Q: What does r²SCAN+rVV10 give for Th2CeNa3Te6 [C2/m]?
A: The number of 5s electrons per tellurium atom in filled states is 1.7, the centre of gravity of the occupied Te 5s states with respect to the Fermi energy is -11.88 eV, the number of 5p electrons per tellurium atom in filled states is 4.6 and the centre of gravity of the occupied Te 5p states with respect to the Fermi energy is -3.51 eV.

Task: estimate the r²SCAN+rVV10 result for Fm-3m TbAs(100) on R3m InGaZnO4(11-20) (remark: this method failed a lab check: work of separation).
Answer: work of interfacial separation 1.04 J/m^2

Q: What does r2SCAN give for AuPdYbSi2 [I-4m2]?
A: The unscreened intraband plasma energy is 4.83 eV, the lowest of the three principal unscreened plasma energies is 4.59 eV, the energy of the lowest-lying plasmon is 15.24 eV, the plasmonic quality factor −ε1/ε2 at 633 nm is 0.43, the solar energy absorption of an opaque layer is 40 % and the daylight transmittance of a 10 nm film is 42 %.

Q: What does r²SCAN+U give for NpNiMgO6 [C2/c]?
A: The net spin moment is 0.00 μ_B/atom.